{"compound": "Cs1 Cu1 K4 O2 Se1", "space_group": "P4/mmm", "system": "uniaxial strain ∥ [001]: +0.75%", "method": "r2SCAN meta-GGA", "static dielectric constant": 8.2}
{"compound": "Au1 In1 Zr1", "space_group": "F-43m", "system": "(111) biaxial strain, ε = -0.75%", "method": "r2SCAN meta-GGA", "volume [Å³/atom]": 22.4}
{"compound": "Ca1 In7 Ir2", "space_group": "I4/mmm", "method": "r2SCAN meta-GGA", "density of states within about 0.4 eV of the Fermi level [states/eV per atom]": 0.478}
{"compound": "C2/c GdNbO4(22-1) on C2/c BiO2(111)", "method": "r2SCAN+rVV10", "work of separation [J/m²]": 1.66, "shortest distance across [Å]": 2.13, "interface dipole [eV]": -0.66}
{"compound": "CdI2-type SnSe₂(01-13) surface", "system": "Se-terminated, with Sn beneath, from the bulk band edges", "method": "HSE06 hybrid DFT", "surface ionization energy [eV]": 6.42}
{"compound": "B1 Er1 Fe4", "space_group": "P6/mmm", "method": "r2SCAN meta-GGA", "interband ε2 (3 eV)": 14, "interband ε2 (5 eV)": 6.8}
{"compound": "Ba1 F8 Na2 U1", "space_group": "P1", "method": "r2SCAN+U", "site moments (U) [μB]": 1.70}
{"compound": "Co1 Cu1 Zr2", "space_group": "P4/mmm", "method": "r2SCAN meta-GGA", "unscreened plasma energy of free electrons [eV]": 4.54, "lowest plasmon [eV]": 14.42, "sunlight absorbed by an opaque piece [%]": 45, "daylight through a 10 nm film [%]": 34, "width of hyperbolic range [eV]": 0.00, "mean interband ε2 from 800 to 2500 nm": 30}
{"compound": "C1 Zn23 Zr6", "space_group": "Fm-3m", "method": "r2SCAN meta-GGA", "volume [Å³/atom]": 15.0}
{"compound": "La1 Y3", "space_group": "R-3m", "method": "r2SCAN meta-GGA", "states at the Fermi level per eV per atom of its element (La 5d)": 0.85, "states at the Fermi level per eV per atom of its element (La 4f)": 0.12, "states at the Fermi level per eV per atom of its element (Y 4d)": 0.92}
{"compound": "La1 Na2 Nd1 Se4", "space_group": "P2/m", "method": "r2SCAN+rVV10", "electron mass (at 14° from c) [m_e]": 0.53, "electron mass (along b) [m_e]": 0.56, "electron mass (at 14° from the normal to the bc plane) [m_e]": 0.67}
{"compound": "Ag2 Fe1 La5", "space_group": "Pbam", "method": "r2SCAN meta-GGA", "field gradient Vzz (Fe) [×10²¹ V/m²]": 10.6, "field gradient's asymmetry (Fe)": 0.17, "field gradient Vzz (Ag) [×10²¹ V/m²]": 5.10, "field gradient's asymmetry (Ag)": 0.98}
{"compound": "amorphous HfO2", "system": "O vacancy, mean over sites", "method": "HSE06 hybrid DFT", "remark": "this method missed its lab check; a learned potential made the glass", "vertical level above valence band (charge +1 to +2) [eV]": 2.96, "vertical level below conduction band (charge +1 to +2) [eV]": 2.68, "vertical level above valence band (charge +1 to 0) [eV]": 5.27, "vertical level below conduction band (charge +1 to 0) [eV]": 0.37, "vertical level above valence band (charge 0 to +1) [eV]": 2.86, "vertical level below conduction band (charge 0 to +1) [eV]": 2.77}
{"compound": "Cu2 Ga2 Se1 Te3", "space_group": "C2", "system": "conduction-band electrons", "method": "HSE06 + spin-orbit coupling", "highest power factor over relaxation time (300 K) [×10¹⁰ W/(m K² s)]": 5.9, "highest power factor over relaxation time (600 K) [×10¹⁰ W/(m K² s)]": 24, "highest power factor over relaxation time (900 K) [×10¹⁰ W/(m K² s)]": 44}
{"compound": "Au4 Bi1 Pb4 Sb3", "space_group": "P-43m", "method": "DFT (PBEsol)", "remark": "doubtful", "density of states within about 0.4 eV of the Fermi level [states/eV per atom]": 0.334}
{"compound": "Pt5InP", "space_group": "P4/mmm", "system": "(101) surface, ending in half a plane of Pt over Pt and Pt", "method": "r2SCAN meta-GGA", "surface energy [J/m2]": 1.67}
{"compound": "BaCuPS4", "space_group": "I-4", "method": "r2SCAN meta-GGA", "remark": "doubtful", "hole mass (harmonic mean over directions) [m_e]": 3.318}
{"compound": "In1 P1 Se5 Ti1", "space_group": "C2/m", "method": "r2SCAN+rVV10 shifted to the HSE06 gap", "refractive index at 589 nm (along b)": 3.29, "refractive index at 589 nm (at 24° from c)": 3.16, "refractive index at 589 nm (at 35° from a)": 3.85}
{"compound": "La1 Mo2 O8 Rb1", "space_group": "P4/nnc", "method": "r2SCAN meta-GGA", "highest phonon frequency [cm-1]": 937, "mean phonon frequency [cm-1]": 347, "Debye temperature of the mean phonon frequency [K]": 665, "widest phonon gap [cm-1]": 395, "zero point energy [meV/atom]": 64.5, "isochoric specific heat at 298 K [J/(g K)]": 0.423}
{"compound": "Au2 Ca6 Sn7", "space_group": "C2/m", "method": "r2SCAN meta-GGA", "states at Fermi level with spin-orbit coupling [per eV per atom]": 0.27}
{"compound": "Mg3 N8 Ti5", "space_group": "R-3m", "method": "r2SCAN meta-GGA", "volume [Å³/atom]": 9.6}
{"compound": "HfGa3 on Si(111)", "method": "r2SCAN with HSE06 band edges", "remark": "this method failed its lab check", "electron barrier [eV]": 0.56, "hole barrier [eV]": 0.56}
{"compound": "Co3 Ga1 Hf2", "space_group": "R-3m", "method": "MACE-MPA-0 (machine-learned potential)", "formation energy [eV/atom]": -0.45}
{"compound": "Cu1 Gd2 K1 Se4", "space_group": "Cmcm", "system": "155Gd Mössbauer parameters", "method": "r2SCAN+rVV10", "isomer shift against a source in SmPd3 (Gd) [mm/s]": 0.55, "quadrupole coupling (Gd) [mm/s]": 0.62, "field gradient Vzz (Gd) [×10²¹ V/m²]": 1.40, "field gradient's asymmetry (Gd)": 0.19}